Simulation summary

When triclinic Ni1 Pt6 Rh4 Ru1 (P1̄) is calculated with vdW-DF2, the total magnetic moment is 0.18 μB/formula unit.
When GeTc2O6 (Pbcn) is calculated with HSE06 hybrid DFT, the total magnetic moment is 0.00 μB/formula unit.
When tetragonal Nb1 Si1 Zr1 (I4/mmm) is calculated with DFT (PBE), the total magnetic moment is 0.00 μB/formula unit.
We ran r²SCANh on monoclinic Al7 H48 In1 Li8 Rb16 (C2/m) and found that its total magnetic moment is 0.00 μB/formula unit.
We ran DFT (PBE) on monoclinic Fe1 Pt3 (C2/m) (remark: not the ground state) and found that its total magnetic moment is 3.97 μB/formula unit.
When monoclinic Na2 Ni1 O7 P2 (C2/c) is calculated with r2SCAN meta-GGA (remark: another spin order may be lower), the total magnetic moment is 2.00 μB/formula unit.
We ran r2SCAN meta-GGA on trigonal Ge5 Hf1 Mg2 Se12 (P312) and found that its total magnetic moment is 0.00 μB/formula unit.
We ran r2SCAN meta-GGA on tetragonal Al2 Pd2 Sm1 (P4/nmm) (remark: 4f moments left out) and found that its total magnetic moment is 0.00 μB/formula unit.